First-principles data

r2SCAN+SOC predicts that tetragonal Ta1 Ti1(100) (P4/nmm) (8.2 Å film) has a density of electronic states g(E) within roughly 0.2 eV on either side of the Fermi level of 1.296 states/eV per atom.
r2SCAN+rVV10 predicts that orthorhombic As2 Cs2 Pd1 (Cmcm) has an E_hull of 0.0 meV per atom, an atomization energy per atom of 3.08 eV per atom and a theoretical density of 5.23 g/cc.